RPBE run on ZnRh3Ca2(0001) surface [R-3m, #166] finished: Ead of O using RPBE = -0.33 eV
SevenNet-l3i5 (machine-learned potential) run on ilmenite NbNaO3, +2% biaxial strain in the (0001) plane finished: strain energy per atom = 8.419 meV/atom, average in-plane stress (σxx + σyy)/2 (tensile > 0) = 4.925 GPa
r2SCAN run on K2S2O5 [P21/m, #11] finished: mean K on-site force constant = 38 N/m, mean S on-site force constant = 854 N/m, mean O on-site force constant = 315 N/m
r2SCAN+rVV10 run on GaPSe4 [I-4, #82] finished: C16 = 1.6 GPa
G0W0+BSE run on RhMgKCl6 [P312, #149] finished: EX (lowest bright state) = 4.227 eV
r2SCAN+rVV10 run on Nd4N2Te3 [Pnma, #62], at 300 K finished: phonon frequency below which 50% of the heat is carried = 35 1/cm, phonon frequency below which 90% of the heat is carried = 382 1/cm
r2SCAN run on FeLa4Sb2S10 [Pbcm, #57], neutral vacancy on the sulfur sublattice, site 8e at 0.21 0.59 0.6, S-rich finished: formation energy before relaxation = 2.47 eV, total magnetic moment change ΔM = 0.0 Bohr magnetons
r2SCAN run on Zn8TeSe2S5 [P1, #1] finished: volume = 21 Å^3/atom
r2SCAN run on TiHfN [C2/m, #12] finished: intraband plasma frequency = 3.28 eV, Fermi-surface rms average of vF = 2.71 ×10⁵ m/s, ρ·λ = 13.7 ×10⁻¹⁶ Ω m², minimum unscreened plasma frequency = 2.56 eV, largest principal value of ωp = 3.61 eV, resistivity × MFP along the best axis = 11.5 ×10⁻¹⁶ Ω m²
r2SCAN with HSE06 band edges run on lithium niobate-type ZnGeO3, chlorine atom occupying an oxygen lattice site, in the growth that favours it most (remark: further charges may be stable) finished: formation energy at the VBM for charge state 0 = 3.99 eV
r2SCAN run on CuSc5S4 [C2/m] finished: C46 = -20.1 GPa
r2SCAN run on Ir5La2Si4 [Fmmm, #69] finished: mean net atomic charge of La from Bader analysis = 1.68 e, mean net atomic charge of Ir from Bader analysis = -1.47 e, mean net atomic charge of Si from Bader analysis = 1.00 e
r2SCAN run on AlMn6Ge [P4/mmm, #123] finished: manganese 3d occupation number per atom = 5.7, EF-referenced center of mass of the occupied Mn 3d partial DOS = -3.05 eV, aluminum 3p occupation number per atom = 2.9, EF-referenced center of mass of the occupied Al 3p partial DOS = -3.41 eV, germanium 4s occupation number per atom = 1.5, EF-referenced center of mass of the occupied Ge 4s partial DOS = -9.55 eV
r2SCAN run on AuCuS4 [P2/c, #13] finished: C44 = 31.5 GPa, C55 = 45.3 GPa, C66 = 35.0 GPa, C15 = -6.2 GPa, C25 = -2.3 GPa, C35 = 13.3 GPa
r2SCAN+U run on PuK2CsBr6 [P21/c, #14] finished: cesium 5p occupation number per atom = 6.0, mean energy of the filled cesium 5p states measured from the valence band edge = -7.51 eV, potassium 3p occupation number per atom = 6.0, mean energy of the filled potassium 3p states measured from the valence band edge = -13.04 eV, plutonium 6d occupation number per atom = 1.9, plutonium 5f occupation number per atom = 5.2
r2SCAN run on Ga2Mn5Ge [P4/mmm, #123] finished: K0 = 86 GPa
r2SCAN run on Y3Co4Al4 [I-43m] finished: electric field gradient Vzz at Al = -3.18 ×10²¹ V/m², EFG asymmetry parameter η at the Al site = 0.04, abs(CQ) for Al = 11.3 MHz, highest Al NQR frequency = 3.38 MHz
HSE06 + SOC run on stillwellite-type SrBAsO5, holes finished: Seebeck coefficient (1e+18 cm⁻³ doping, 600 K) = 727 uV/K, Seebeck coefficient (1e+19 cm⁻³ doping, 600 K) = 528 uV/K, Seebeck coefficient (1e+20 cm⁻³ doping, 600 K) = 329 uV/K, Seebeck coefficient (1e+21 cm⁻³ doping, 600 K) = 120 uV/K
AM05 run on β-Nb2C [P-31m, #162] finished: average DOS within approximately ±0.2 eV of the Fermi level = 0.443 states/eV per atom
r2SCAN+rVV10 with HSE06 band edges run on fcc Cu(100)/pyrochlore Gd2Sn2O7(110) contact (remark: this method failed a lab check: a barrier's change between two metals on one substrate; 4f levels left out) finished: Schottky barrier Φn = 1.51 eV, Schottky barrier Φp = 3.04 eV
r2SCAN run on CaBi2HfO6 [R3] finished: rigidity modulus = 22.2 GPa, Young modulus = 60.3 GPa, ν = 0.36, ρ = 8.12 g cm⁻³, K = 65.9 GPa, universal anisotropy index A^U = 5.8
HSE06 run on YAgW2O8 [C2/m] finished: volume = 13 Å^3/atom
r2SCAN run on Al5Rh2Ba [Immm, #71] finished: real relative permittivity (n² − k²) at 633 nm = -6.5, imaginary part of the relative permittivity at 633 nm = 11
r2SCAN run on FeZr2Si2 [C2/m, #12] finished: K0 = 146 GPa